First-principles data

compound; symmetry; case; functional; remark; result
SrAg₂InSn; Imm2; -; r2SCAN; -; "R at λ = 450 nm 60 %; R at λ = 550 nm 58 %; R at λ = 633 nm 47 %; R at λ = 650 nm 46 %"
ordered Ge₀.₄₃₇₅Si₀.₅₆₂₅; P1; negative charge carriers (e⁻); HSE06 with spin–orbit coupling; -; "maximum PF/τ at 300 K 15 ×10¹⁰ W/(m K² s); maximum PF/τ at 600 K 35 ×10¹⁰ W/(m K² s); maximum PF/τ at 900 K 65 ×10¹⁰ W/(m K² s)"
Ba₃In₂O₆; I4/mmm; point defect Oᵢ; r²SCAN with HSE06 band edges; further charges may be stable; "number of singly occupied orbitals in the 0 charge state 0.00; number of singly occupied orbitals in the -1 charge state 1; number of singly occupied orbitals in the -2 charge state 0.00"
NbF₄; I4/mmm; -; r²SCAN+rVV10; -; "Nb 4d orbital occupancy per atom 2.5; centre of gravity of the occupied Nb 4d states with respect to the top of the valence band -5.36 eV; F 2p orbital occupancy per atom 5.5; centre of gravity of the occupied F 2p states with respect to the top of the valence band -6.51 eV"